{"compound": "tetragonal IrCo3CuAl3", "space_group": "P4mm, no. 99", "method": "MACE-MPA-0 (machine-learned potential)", "unit cell volume (8 atoms) [Å³]": 99.67}
{"compound": "tetragonal copper(I) azide", "space_group": "I4_1/amd, no. 141", "method": "rev-vdW-DF2", "volume of the unit cell (32 atoms) [Å³]": 397.7, "volume per atom [Å³]": 12.43}
{"compound": "orthorhombic BaSrZnAs2", "space_group": "Cmc2_1, no. 36", "method": "PBEsol", "unit cell volume (20 atoms) [Å³]": 556.0, "volume per atom [Å³]": 27.80}
{"compound": "xenotime-type gadolinium arsenate", "method": "r2SCAN", "unit cell volume [Å³]": 325.5, "number of atoms in the cell": 24}
{"compound": "SbTe", "space_group": "P-3m1", "method": "optB86b-vdW", "unit cell volume [Å³]": 387.6, "number of atoms in the cell": 12}
{"compound": "AgHgAsTe3", "space_group": "Cc", "method": "SevenNet-l3i5 (machine-learned potential)", "unit cell volume (24 atoms) [Å³]": 802.2}
{"compound": "B2 YZn", "space_group": "Pm-3m, no. 221", "method": "LDA", "unit cell volume [Å³]": 41.81, "number of atoms in the cell": 2}
{"compound": "orthorhombic Pb4Ti2Sb2O13", "space_group": "Imm2, no. 44", "method": "PBE", "unit cell volume [Å³]": 588.2, "number of atoms in the cell": 42}
{"compound": "orthorhombic WNb2Mo3", "space_group": "Cmmm, no. 65", "method": "PBEsol", "volume of the conventional unit cell (12 atoms) [Å³]": 192.3}
{"compound": "orthorhombic TiTaCr", "space_group": "Imma, no. 74", "method": "HSEsol", "volume of the unit cell [Å³]": 177.6, "number of formula units Z": 4, "volume per atom [Å³]": 14.80}
{"compound": "rhombohedral NiZrO3", "space_group": "R-3, no. 148", "method": "HSE06", "conventional cell volume (hexagonal axes, Z = 6) [Å³]": 342.1}
{"compound": "hexagonal WTiSi2", "space_group": "P-6m2, no. 187", "method": "PW91", "volume of the conventional unit cell (4 atoms) [Å³]": 60.28, "volume per atom [Å³]": 15.07}